DFT results

According to r2SCAN, MgIrGa (I212121) has an imaginary dielectric function ε2 (interband only) at 3 eV of 8.8 and an imaginary dielectric function ε2 (interband only) at 5 eV of 8.9. At the PBEsol level, Ge3Se4O2 (P1) (+1.2% biaxial strain in the (010) plane) shows a volume of 22.8 Å³ per atom. At the r2SCAN level, NiIr2Ge4 (C2/m) shows an average Bader volume per Ni atom of 12.1 Å³, an average Bader volume per Ir atom of 19.8 Å³ and an average Bader volume per Ge atom of 16.1 Å³. At the HSE12 level, Sr2Co3Ag4 (Fmmm) (remark: not the ground state) shows a magnetization M of 0.55 μB per atom. At the r²SCAN and r²SCAN+rVV10 level, AgInGa4Te8 (C2) shows a maximum polar-mode LO frequency ωLO of 232 cm-1. According to r²SCAN+rVV10, Ba3Au2P4 (C2/m) has a DOS at the Fermi level of 0.36 per eV per atom. According to DD-r²SCANH with spin-orbit coupling, AgZn2AlTe4 (I-42m) has a theoretical band-gap energy of 2.03 eV. At the PBEsol level, Ca2CdPSb (Cmc21) (-1% uniaxial strain along [100]) (remark: doubtful) shows an effective mass of electrons of 0.29 m0. According to HSE06, TmAgW2O8 (P2/c) has a volume of 12.8 Å³ per atom. According to r2SCAN, the 189Os nuclear gamma resonance (NGR) spectrum of OsO2 (P42/mnm) has an Os isomer shift relative to a ¹⁸⁹Ir source of 0.84 mm/s. At the r2SCAN level, BaCu2RhF8 (C2/m) (remark: has imaginary modes; without LO-TO splitting) shows a top zone-centre optical mode of 516 cm-1. According to r2SCAN, the YCu5/AlN (000-1) metal-semiconductor junction has an interfacial energy of 1.54 J/m2. At the r2SCAN level, the (101) facet of orthorhombic PdSn (remark: on (101), next to Pd) shows a r2SCAN H2(g) dissociative chemisorption barrier of 0.49 eV and an energy of the H2 dissociation transition state with the r2SCAN functional of 0.49 eV. At the AM05 level, PtAu2 (C2/m) (+2.4% uniaxial strain along [100]) shows a N(E) within ~0.2 eV of EF of 0.497 states/eV per atom. At the HSE06 level, Ag2VPO6 (C2/m) (+1% biaxial strain in the (010) plane) shows a theoretical lowest direct band-gap energy E_dir of 3.410 eV. At the r²SCAN+rVV10 level, Pm-3m TmIn3(110) on Pnma YScO3(100) shows a shortest film–substrate distance of 2.14 Å and an interface dipole of 0.961 eV. At the HSE06 level, C_Si at the WSi2(110)/Si(001) interface (1.12×10¹⁴ per cm²) (remark: another sort of site lies lower; an idealized interface; the same calculation in r2SCAN failed its lab check) shows a site energy w.r.t. the main interface site (substitutional, bulk-like Si) of 0.75 eV, a solute energy relative to the main interface site (Si site, third atomic layer on the Si side) of 0.00 eV, a ΔE (interface interstitial minus main interface site) of -0.71 eV and a ΔE (substituting for Si in bulk WSi2, relative to the main interface site) of 3.12 eV. According to HSE06, InAlSi2 (P4/mmm) (remark: doubtful: it relaxed to a cell whose proportions differ from the given one's by over 8%) has a lowest optical phonon frequency at Γ (imaginary shown as negative) of 44.50 cm-1. According to HSE06, CrB-type YSi (Cmcm) (-1.6% uniaxial strain along [100]) has a lowest optical phonon frequency at Γ (imaginary shown as negative) of 158.4 cm-1. According to r²SCAN+rVV10, Ba6AuN3 (P21/m) has a magnetization M of 0.04 μB per atom. According to r2SCAN, Ca2HfTiP4 (P2/m) has a Hf 5d PDOS per atom integrated over occupied states of 2.8, a Ti 3d PDOS per atom integrated over occupied states of 2.7, a titanium 3d band centre (filled states only, Fermi level at zero) of -2.56 eV, a P 3p PDOS per atom integrated over occupied states of 4.3 and a phosphorus 3p band centre (filled states only, Fermi level at zero) of -2.56 eV. At the r2SCAN level, Y2Pd2Sn (Cmmm) shows a principal component of the electric field gradient at the yttrium site of 1.36 ×10²¹ V/m², a (Vxx − Vyy)/Vzz at the Y site of 0.94, a principal component of the electric field gradient at the palladium site of 13.7 ×10²¹ V/m², a (Vxx − Vyy)/Vzz at the Pd site of 0.77, a modulus of the palladium nuclear quadrupole coupling e²Qq/h of 218 MHz and a Pd NQR frequency ν_NQR (highest line) of 59.9 MHz. According to HSE06, the (010) facet of RuBiAs (P21/c) (9.7 Å film) has an E_vac − EF of 4.46 eV. According to PET-OMat-S (machine-learned potential), Zn5S2Se2Te (I-4m2) has an enthalpy of formation of -0.68 eV atom⁻¹. According to r2SCAN, the (010) facet of Pb5SnS6 (C2/m) (12.5 Å film) has a nearest-neighbor distance averaged over all atoms of 2.718 Å, a slab thickness d between the centres of the outermost atoms of 10.86 Å and a minimum nearest-neighbour distance of 2.622 Å. According to r2SCAN, VCrN (P31m) (1 + 1 superlattice) has an enthalpy of formation of -0.66 eV atom⁻¹. According to HSE06, TaRu5Si4 (P4/mmm) (at 2 GPa) has a volume of 12.7 Å³ per atom. According to r2SCAN, La3Ru (Cmcm) has an imaginary dielectric function ε2 (interband only) at 0.5 eV of 86, an imaginary dielectric function ε2 (interband only) at 0.75 eV of 57, an imaginary dielectric function ε2 (interband only) at 1 eV of 44, an imaginary dielectric function ε2 (interband only) at 1.25 eV of 30, an imaginary dielectric function ε2 (interband only) at 1.5 eV of 24 and an imaginary dielectric function ε2 (interband only) at 2 eV of 22. At the r2SCAN level, CaCoSi2 (R-3m) shows a magnetization M of 0.21 μB per atom. According to HSE06, Tl2AsF5 (Cmcm) has a theoretical band-gap energy of 4.71 eV. At the HSE06 level, Hf substituting for Zr in Zr4PtGa (I422) (1 in 16) (remark: doubtful: the cells may differ in a second way, such as a distortion that only some of them made, so their differences needn't come from the stated change) shows a N(E) within ~0.4 eV of EF of 0.745 states/eV per atom. At the HSE06+D3(BJ) level, HfZr3S3Se5 (P3m1) (remark: without LO-TO splitting) shows a top zone-centre optical mode of 344 cm-1.